Simulation summary

compound; space group; system; observed; theory; remark; result
RhGe2Te2Se2; C2/m; -; -; r2SCAN+rVV10; -; "elastic constant (C11) 131 GPa; elastic constant (C12) 29.3 GPa; elastic constant (C13) 29.7 GPa; elastic constant (C22) 112 GPa; elastic constant (C23) 32.3 GPa; elastic constant (C33) 44.3 GPa"
ZrSbSe; Immm; -; -; DFT (LDA); -; lowest optical phonon at the zone centre (negative if imaginary) 83.33 cm⁻¹
Sn4GeTe5; I4; -; -; HSE06+SOC; -; "undoped carriers of each sign (300 K) 7.4e+15 per cm³; undoped carriers of each sign (600 K) 8.1e+17 per cm³; undoped carriers of each sign (900 K) 6.3e+18 per cm³"
CaP2O6; Cc; -; "CaP2O6 (phase not stated): density = 2.82 g/cm³ (298 K); CaP2O6 (amorphous): Young's modulus = 55.3 GPa (293 K)"; DFT (r2SCAN); -; "shear modulus 31.0 GPa; Young's modulus 79.7 GPa; Poisson ratio 0.29; density 2.85 g/cm³; hydrostatic bulk modulus 61.6 GPa; universal anisotropy index 1.7"
LuCu4Al8; I4/mmm; -; -; DFT (r2SCAN); -; "field gradient Vzz (Lu) -1.50 ×10²¹ V/m²; field gradient's asymmetry (Lu) 0.00; quadrupole coupling size (Lu) 126 MHz; highest NQR line (Lu) 27.1 MHz; field gradient Vzz (Cu) -2.12 ×10²¹ V/m²; field gradient's asymmetry (Cu) 0.55"
tellurobismuthite (Bi2Te3); -; 3 GPa; "Bi2Te3 (R-3m): thermal conductivity = 1.98 W/(m K) (total, p-type); Bi2Te3 (R-3m) at ambient pressure: thermal conductivity = 1.5 W/(m K) (in the basal plane, 298 K), thermal conductivity = 1.29 W/(m K) (single crystal, along c)"; PET-OMAD-S+D3(BJ) (machine-learned potential); -; "mean lattice thermal conductivity at 300 K 4.552 W/(m K); lattice thermal conductivity across the c axis at 300 K 4.101 W/(m K); lattice thermal conductivity along the c axis at 300 K 5.455 W/(m K); mean lattice thermal conductivity at 300 K with a single isotope of each element 4.600 W/(m K)"
HgCdTe2; P3m1; 300 K; -; r2SCAN+rVV10; -; "cubic forces at classical thermal displacements percent of harmonic 26; four phonon percent of heat carrying phonons scattering 47; tunnelling percent of conductivity 7"
AgSO3F; P2_1; point defect O_F, at (0.26, 0.12, 0.53), Wyckoff 2a; -; r2SCAN with HSE06 band edges; further charges may be stable; "zero phonon line (electron capture at charge 0) 2.41 eV; relaxation energy (electron capture at charge 0) 1.17 eV; mean phonon energy (electron capture at charge 0) 67 meV; classical barrier to nonradiative capture (electron capture at charge 0) 0.33 eV; emission peak if radiative (electron capture at charge 0) 1.25 eV; emission width at 300 K (electron capture at charge 0) 0.71 eV"